[PBEsol + spin-orbit coupling] La5AsTe4 (I4/mmm): free-carrier plasma frequency = 4.1 eV, RMS Fermi speed = 0.59 ×10⁶ m/s, spin-summed Fermi-level DOS = 0.59 per eV per atom, electron–phonon coupling constant λ = 0.32, transport e-ph coupling strength (λ_tr) = 0.37, median phonon energy weighted by α_tr²F(ω)/ω = 11 meV